AlHgSbSe (R3m) by r²SCAN => mean atomic volume 29.4 Å³/atom
CoP2 (cobalt diphosphide) (P21/c) by HSE06 + spin-orbit coupling => intrinsic Seebeck coefficient at 600 K with DOS scattering 578 μV/K, intrinsic Seebeck coefficient at 900 K with DOS scattering 353 μV/K
parawollastonite (CaSiO3) (P21/c), interstitial Si by HSE06 => (-/2-) defect level above the top of the valence band 5.75 eV, (-/2-) defect level below the bottom of the conduction band 0.96 eV
Sn4AlNaGe (P1) by r²SCAN+rVV10 => mean atomic volume 29.5 Å³/atom
Zn8Se7S (F-43m) by r²SCAN => wavenumber of the most intense infrared band 205 cm⁻¹, highest infrared intensity among the vibrational modes 1900 km/mol, IR intensity summed over all modes 3021 km/mol, wavenumber of the highest-lying longitudinal polar phonon 290 cm⁻¹
In2H2I3Br (Fmm2) by r²SCAN => volumetric mass density 4.451 g/cc, average distance from each atom to its closest neighbor 2.227 Å, length of lattice vector a 8.035 Å, lattice constant b 11.31 Å, unit cell dimension c 11.37 Å, mean distance between the indium site and the 8 closest atoms 3.605 Å
Zr2Hf5C7 (I4/mmm) by PET-OMat-S (machine-learned potential) => isotropic shear modulus μ (Hill approximation) 164.2 GPa, VRH Young's modulus 398.1 GPa, elastic stiffness coefficient c11 444.3 GPa, elastic stiffness coefficient c12 141.3 GPa, elastic stiffness coefficient c13 106.5 GPa, elastic stiffness coefficient c33 479.2 GPa
Hg2MgSe2Te (Cmc21) by PET-OMat-S (machine-learned potential) (remark: without LO-TO splitting) => highest optical phonon frequency at Γ 267 cm⁻¹
AlHf3N (Cmcm) by r²SCAN => interband ε_2 at 0.5 eV 30, interband ε_2 at 0.75 eV 27, interband ε_2 at 1 eV 19, interband ε_2 at 1.25 eV 14, interband ε_2 at 1.5 eV 15, interband ε_2 at 2 eV 18
BaGaAs (P3m1) by r²SCAN+rVV10 shifted to the HSE06 gap => ordinary refractive index at 589 nm 3.77, refractive index n_c at 589 nm 3.54
Zn4Pt5Hf (P4/mmm) by r²SCAN => spectral width of the hyperbolic regime 0.00 eV, average interband dielectric loss factor ε″ over the 800–2500 nm band 28
zinc blende boron phosphide, -0.8% uniaxial strain along [001] by GFN1-xTB (tight binding) => calculated bandgap energy 1.97 eV [expt.: unstrained BP (zinc blende, F-43m): band gap = 2.02 eV (single crystal, 298 K, indirect, photo-emf at Au contact)]